First-principles data

Zr2Sb2O7 (Cc) | r2SCAN | modulus of rigidity 40 GPa | E 100 GPa
Rb₂AlF₅ (P4/mmm) | r2SCAN | modulus of rigidity 18.2 GPa | E 45.4 GPa | Poisson's ratio ν 0.25 | ρ 3.37 g/cm³ | bulk modulus under hydrostatic loading 27.8 GPa | A^U 1.2